First-principles data

When perovskite KCuF3 [I4/mcm] is calculated with LAK, the conventional cell volume is 267.8 Å³ and the number of atoms in the cell is 20.
When C₂₀H₃₆N₄O₁₀ [P1̄] is calculated with r2SCAN+rVV10, the conventional cell volume is 575.4 Å³ and the number of atoms in the cell is 70.
We ran DFT (r2SCAN) on NiCsO₂ [Cmce] and found that its conventional cell volume is 601.0 Å³ and its number of atoms in the cell is 32.
We ran DFT (PBEsol) on NiRu₂ [P3̄m1] and found that its conventional cell volume (3 atoms) is 37.70 Å³ and its volume per atom is 12.57 Å³.